DFT results

Task: estimate the DFT-r2SCAN result for Co$_4$Hf$_4$Ge$_7$ in I4/mmm.
Answer: elastic constant (C11) 335 GPa, elastic constant (C12) 111 GPa, elastic constant (C13) 85.0 GPa, elastic constant (C33) 331 GPa, elastic constant (C44) 85.7 GPa and elastic constant (C66) 117 GPa

Q: What does r²SCAN+U give for WCs$_3$F$_7$ in P4/mbm?
A: The hole mass (along c) is 16 m_e.

Q: What does r²SCAN+rVV10 give for Cs2AgVS4 in Fddd?
A: The energy of formation is -1.16 eV/atom.

Q: What does DFT-r2SCAN give for Au14InSn in P4/mmm?
A: The unscreened plasma energy of free electrons is 7.05 eV, the least unscreened plasma energy over polarisations is 6.75 eV, the plasmonic quality −ε1/ε2 at 633 nm is 1.5, the sunlight absorbed by an opaque piece is 22 %, the daylight through a 10 nm film is 40 % and the width of hyperbolic range is 0.00 eV.